crystal, space group, case, method, remark, result
CuSn with 1 of 10 Cu atoms replaced by Co, -, -, r2SCAN, -, excess volume relative to the pure elements -5.83 %; formation energy -0.0443 eV/atom; energy with respect to the most stable combination of other phases 0.0036 eV/atom
Fe8MnHf3, R3m, -, r2SCAN, -, distance to the convex hull 0.0 meV per atom; cohesion energy 5.18 eV/atom; DOS(EF) 0.37 per eV per atom; bare Sommerfeld coefficient 10.3 mJ/(mol K²); mass density 10.24 g cm⁻³; E_form (SOC) -0.211 eV/atom
Ba2Zn3GaSn4, P-4m2, -, r2SCAN, -, distance to the convex hull 3 meV per atom; cohesion energy 2.90 eV/atom; DOS(EF) 0.27 per eV per atom; bare Sommerfeld coefficient 6.4 mJ/(mol K²); mass density 6.49 g cm⁻³; E_form (SOC) -0.464 eV/atom
SrCaZn2Bi4, I4mm, -, r²SCAN+rVV10, -, distance to the convex hull 33 meV per atom; cohesion energy 2.71 eV/atom; DOS(EF) 0.17 per eV per atom; bare Sommerfeld coefficient 3.12 mJ/(mol K²); mass density 8.05 g cm⁻³; E_form (SOC) -0.484 eV/atom
amorphous Ni50Mo32W18, -, -, r2SCAN, a learned potential made the glass; some cells are partly ordered, vibrational contribution to the entropy at 300 K 3.94 k_B per atom; energy of zero-point motion 32.6 meV per atom
Fe2NbSi, Fm-3m, -, PBEsol+DMFT, -, electronic heat capacity coefficient 22.620 mJ/(mol K²)
BiZr3, P4/mmm, -, r2SCAN, -, distance to the convex hull 76 meV per atom; cohesion energy 5.09 eV/atom; DOS(EF) 0.96 per eV per atom; bare Sommerfeld coefficient 9.08 mJ/(mol K²); mass density 8.71 g cm⁻³; E_form (SOC) -0.215 eV/atom
Li2RhIn, F-43m, -, PBEsol+DMFT, -, electronic heat capacity coefficient 3.488 mJ/(mol K²)
InRbTe2, I4/mcm, -, r²SCAN+rVV10, -, molar heat capacity at constant volume at 50 K 58.8 J/(mol K); molar heat capacity at constant volume at 100 K 84.4 J/(mol K); molar heat capacity at constant volume at 200 K 95.2 J/(mol K); molar heat capacity at constant volume at 298 K 97.6 J/(mol K); molar heat capacity at constant volume at 600 K 99.2 J/(mol K); molar heat capacity at constant volume at 1000 K 99.6 J/(mol K)
Ga3PtCo2, P4/mmm, -, PBEsol+DMFT, -, electronic heat capacity coefficient 6.006 mJ/(mol K²)
InNiBa, C2/m, -, r2SCAN, -, distance to the convex hull 70 meV per atom; cohesion energy 3.35 eV/atom; DOS(EF) 0.58 per eV per atom; bare Sommerfeld coefficient 4.08 mJ/(mol K²); mass density 6.14 g cm⁻³
Fe4RuTi5, P4/mmm, -, PBEsol+DMFT, -, electronic heat capacity coefficient 9.38 mJ/(mol K²)
CsAuCl4, C2/c, -, r²SCAN+rVV10, -, molar heat capacity at constant volume at 50 K 70.8 J/(mol K); molar heat capacity at constant volume at 100 K 104.4 J/(mol K); molar heat capacity at constant volume at 200 K 132.0 J/(mol K); molar heat capacity at constant volume at 298 K 141.0 J/(mol K); molar heat capacity at constant volume at 600 K 147.0 J/(mol K); molar heat capacity at constant volume at 1000 K 148.8 J/(mol K)
Cu2LaO4, C2/c, -, "r²SCAN+U, harmonic, at constant volume", -, harmonic lattice specific heat at T = 298 K at the r²SCAN+U level 138.6 J/(mol K)
MgZn2-type Mg2Ba, -, -, r2SCAN, -, molar heat capacity at constant volume at 50 K 33.0 J/(mol K); molar heat capacity at constant volume at 100 K 57.3 J/(mol K); molar heat capacity at constant volume at 200 K 69.6 J/(mol K); molar heat capacity at constant volume at 298 K 72.3 J/(mol K); molar heat capacity at constant volume at 600 K 74.1 J/(mol K); molar heat capacity at constant volume at 1000 K 74.7 J/(mol K)
MoZn6, Fm-3m, -, r2SCAN, -, S_vib(50 K) 25.2 J/(mol K); S_vib(100 K) 86.8 J/(mol K); S_vib(200 K) 185.5 J/(mol K); S_vib(298 K) 250.6 J/(mol K); S_vib(600 K) 369.6 J/(mol K); S_vib(1000 K) 457.8 J/(mol K)
Na2HPO3, P2_1/c, -, r2SCAN, -, molar heat capacity at constant volume at 50 K 23.1 J/(mol K); molar heat capacity at constant volume at 100 K 60.9 J/(mol K); molar heat capacity at constant volume at 200 K 96.6 J/(mol K); molar heat capacity at constant volume at 298 K 115.5 J/(mol K); molar heat capacity at constant volume at 600 K 146.3 J/(mol K); molar heat capacity at constant volume at 1000 K 161.0 J/(mol K)
La3Cu4Ge2, C2/m, -, r2SCAN, -, distance to the convex hull 37 meV per atom; cohesion energy 4.43 eV/atom; DOS(EF) 0.33 per eV per atom; bare Sommerfeld coefficient 6.93 mJ/(mol K²); mass density 6.95 g cm⁻³
"cobalt-niobium-aluminum-silicon glass (58 at.% Co, 18 at.% Nb, 7 at.% Al and 17 at.% Si)", -, -, r2SCAN, a learned potential made the glass; some cells are partly ordered, vibrational contribution to the entropy at 300 K 3.34 k_B per atom; energy of zero-point motion 40.7 meV per atom
Zn3MoZr4, P4/mmm, -, r2SCAN, -, distance to the convex hull 11 meV per atom; cohesion energy 4.36 eV/atom; DOS(EF) 0.61 per eV per atom; bare Sommerfeld coefficient 11.44 mJ/(mol K²); mass density 7.35 g cm⁻³
Fe2Pt8Al, C2/m, -, r2SCAN, -, distance to the convex hull 69 meV per atom; cohesion energy 5.70 eV/atom; DOS(EF) 0.66 per eV per atom; bare Sommerfeld coefficient 17.1 mJ/(mol K²); mass density 17.45 g cm⁻³; E_form (SOC) -0.374 eV/atom
GaNb3CN, P-3m1, -, r2SCAN, -, distance to the convex hull 92 meV per atom; cohesion energy 6.51 eV/atom; DOS(EF) 0.38 per eV per atom; bare Sommerfeld coefficient 5.40 mJ/(mol K²); mass density 7.87 g cm⁻³
GaRhHf, P-62m, -, r2SCAN, -, distance to the convex hull 0.0 meV per atom; cohesion energy 5.75 eV/atom; DOS(EF) 0.70 per eV per atom; bare Sommerfeld coefficient 4.95 mJ/(mol K²); mass density 11.77 g cm⁻³; E_form (SOC) -0.875 eV/atom
Pd3Ni7, C2/m, -, r2SCAN, -, distance to the convex hull 47 meV per atom; cohesion energy 4.45 eV/atom; DOS(EF) 1.15 per eV per atom; bare Sommerfeld coefficient 27.2 mJ/(mol K²); mass density 10.11 g cm⁻³
Cu2GaTeS2, Cc, -, r2SCAN, -, distance to the convex hull 64 meV per atom; cohesion energy 3.58 eV/atom; DOS(EF) 0.52 per eV per atom; bare Sommerfeld coefficient 7.26 mJ/(mol K²); mass density 5.20 g cm⁻³; E_form (SOC) -0.439 eV/atom
Pt2RhCo, Cmmm, -, r2SCAN, -, distance to the convex hull 8 meV per atom; cohesion energy 5.49 eV/atom; DOS(EF) 0.91 per eV per atom; bare Sommerfeld coefficient 8.52 mJ/(mol K²); mass density 16.33 g cm⁻³; E_form (SOC) -0.102 eV/atom
ordered Ba0.25Sr0.75O, Pm-3m, -, r2SCAN, -, molar heat capacity at constant volume at 50 K 12.0 J/(mol K); molar heat capacity at constant volume at 100 K 28.0 J/(mol K); molar heat capacity at constant volume at 200 K 41.4 J/(mol K); molar heat capacity at constant volume at 298 K 45.6 J/(mol K); molar heat capacity at constant volume at 600 K 48.8 J/(mol K); molar heat capacity at constant volume at 1000 K 49.4 J/(mol K)
Cr4Al11, P-1, at 12 GPa, PBEsol+DMFT, -, electronic heat capacity coefficient 30.25 mJ/(mol K²)
Ag3PtBr6F2, C2/m, -, r²SCAN+rVV10, -, distance to the convex hull 53 meV per atom; cohesion energy 2.79 eV/atom; DOS(EF) 0.39 per eV per atom; bare Sommerfeld coefficient 11.0 mJ/(mol K²); mass density 6.19 g cm⁻³; E_form (SOC) -0.594 eV/atom
IrN2Cl4, P-1, -, r²SCAN+rVV10, -, distance to the convex hull 26 meV per atom; cohesion energy 3.66 eV/atom; DOS(EF) 0.72 per eV per atom; bare Sommerfeld coefficient 11.90 mJ/(mol K²); mass density 3.95 g cm⁻³; E_form (SOC) -0.473 eV/atom
CdY2Ge2, P4/mbm, -, r2SCAN, -, distance to the convex hull 0.0 meV per atom; cohesion energy 4.23 eV/atom; DOS(EF) 0.29 per eV per atom; bare Sommerfeld coefficient 3.40 mJ/(mol K²); mass density 6.47 g cm⁻³
CdBaS2, Pnma, -, "r²SCAN, harmonic, at constant volume", -, harmonic phonon specific heat Cph at 298 K using the r2SCAN functional 94.8 J/(mol K)